According to r2SCAN, Ti3SnH (P63/mmc) has an atomic volume of 14.5 Å³/atom.
At the r2SCAN level, RbTiO2(OH) (Pm) shows an atomic volume of 14.0 Å³/atom.
According to r2SCAN+rVV10, CaGa2P2 (P6_3/mmc, hexagonal) has a net magnetic moment μ of 0.00 μ_B/atom.
According to r2SCAN+U, Sr2CrO3 (Cmcm, orthorhombic) has a largest atomic magnetic moment of 2.79 μ_B, a volume magnetization μ0M of 0.00 T and an E(lowest non-FM order) − E(FM) of -207 meV per magnetic atom.